Calculated properties

| crystal | space group | case | theory | remark | result |
|---|---|---|---|---|---|
| Sr3Mg2Cu2As4 | P-3m1 | Mg vacancy, in the growth that favours it most | r²SCAN with HSE06 band edges | further charges may be stable | formation energy with Fermi level at valence band top (charge 0) 1.12 eV; formation energy with Fermi level at valence band top (charge -1) 1.14 eV; formation energy with Fermi level at valence band top (charge -2) 1.20 eV |
| Sr4CaO5 | #87 | substitutional F on the O site (F_{O}), Wyckoff site 2b, x = 0, y = 0, z = 0.5, growth conditions minimizing the defect formation energy | r²SCAN with HSE06 band edges | further charges may be stable | formation energy with Fermi level at valence band top (charge +1) -3.62 eV; formation energy with Fermi level at valence band top (charge 0) 1.25 eV |
| Ca3AlN3 | #14 | vacant N site (Va_{N}), crystallographic site 4e at (0.34, 0.07, 0.68), synthesis conditions most favoring the defect | r²SCAN with HSE06 band edges | - | formation energy with Fermi level at valence band top (charge +3) -2.24 eV; formation energy with Fermi level at valence band top (charge +2) -1.78 eV; formation energy with Fermi level at valence band top (charge +1) -0.48 eV; formation energy with Fermi level at valence band top (charge 0) 2.68 eV; formation energy with Fermi level at valence band top (charge -1) 6.05 eV; formation energy with Fermi level at valence band top (charge -2) 9.76 eV |
| Y4Si2O7S3 | #141 | substitutional Mg on the Y site (Mg_{Y}), Wyckoff site 16h, x = 0, y = 0.01, z = 0.34, growth conditions giving the lowest defect formation energy | r²SCAN with HSE06 band edges | further charges may be stable | formation energy with Fermi level at valence band top (charge 0) 1.22 eV; formation energy with Fermi level at valence band top (charge -1) 2.14 eV |